Task: estimate the DFT (r2SCAN) result for HfRhPd2 (P4/mmm, no. 123).
Answer: hafnium 5d occupation number per atom 2.8, band center ε_5d − EF of occupied Hf states -2.95 eV, rhodium 4d occupation number per atom 8.4, band center ε_4d − EF of occupied Rh states -2.20 eV, palladium 4d occupation number per atom 9.2 and band center ε_4d − EF of occupied Pd states -3.18 eV